At the the Bethe-Salpeter equation (on r²SCAN's bands) level, Ca4Al5O10(AsO4) (No. 8) (gap: G0W0) shows a BSE binding energy of the lowest singlet exciton of 0.920 eV, an energy of the first bright exciton relative to the lowest singlet exciton of 0.000 meV, a splitting between the lowest singlet and the first non-dark singlet of 0.000 meV, a total oscillator strength of the first bright excitonic transition of 0.53 per nm³, a lowest bright exciton oscillator strength for optimally polarised light of 1.6 per nm³ and an E(S_1) − E(T_1) of 594.9 meV.